{"formula": "monoclinic K3La2CeSe6", "sg": "C2/m", "xc": "r²SCAN+rVV10", "site moments (Ce) [μB]": 1.01}
{"formula": "ScFe4Zn", "sg": "F-43m", "xc": "DFT (r2SCAN)", "site moments (Sc) [μB]": -0.50, "site moments (Fe) [μB]": 2.60, "site moments (Zn) [μB]": -0.13}
{"formula": "rhombohedral YTa2Co9", "sg": "R-3m", "xc": "DFT (r2SCAN)", "site moments (Y) [μB]": -0.21}
{"formula": "cubic Fr2PaBr6", "sg": "Fm-3m", "xc": "r²SCAN+rVV10", "site moments (Pa) [μB]": 0.96}
{"formula": "La2Am", "sg": "R-3m", "xc": "DFT (r2SCAN)", "site moments (Am) [μB]": 7.09}
{"formula": "monoclinic K3Cu2CrCl9", "sg": "C2/m", "xc": "r²SCAN+U", "site moments (Cu) [μB]": 0.31, "site moments (Cr) [μB]": 2.75}
{"formula": "Fe2IrAl", "sg": "F-43m", "xc": "DFT (r2SCAN)", "site moments (Ir) [μB]": 0.40, "site moments (Al) [μB]": -0.07}
{"formula": "monoclinic VWAs4", "sg": "Cm", "xc": "DFT (r2SCAN)", "site moments (V) [μB]": 0.67, "site moments (W) [μB]": 0.12}